First-principles data

At the DFT (r2SCAN) level, wollastonite (monocalcium silicate) (space group P-1, triclinic) shows a fixed-lattice dE_VBM/dT at 300 K of 0.62 meV/K, a ZPR_v at fixed lattice constants of 492 meV and a valence band edge shift at 300 K (fixed lattice) of 598 meV. At the DFT (r2SCAN) level, Y$_3$GaO$_6$ (space group Cmc2$_1$, orthorhombic) shows a fixed-lattice dE_CBM/dT at 300 K of -0.40 meV/K, a conduction band edge shift due to zero-point motion in a fixed cell of -210 meV and an electron–phonon renormalisation of the conduction band minimum at 300 K with fixed lattice parameters of -273 meV. According to DFT (r2SCAN), GaAl3N4 (space group Pmn21) has a fixed-lattice dE_VBM/dT at 300 K of 0.17 meV/K, a ZPR_v at fixed lattice constants of 177 meV and a valence band edge shift at 300 K (fixed lattice) of 203 meV. At the DFT (r2SCAN) level, ordered Ba$_{0.5}$Ca$_{0.5}$Ga$_2$O$_4$ (space group Imm2, orthorhombic) shows a fixed-lattice dE_CBM/dT at 300 K of -0.42 meV/K, a conduction band edge shift due to zero-point motion in a fixed cell of -170 meV and an electron–phonon renormalisation of the conduction band minimum at 300 K with fixed lattice parameters of -246 meV.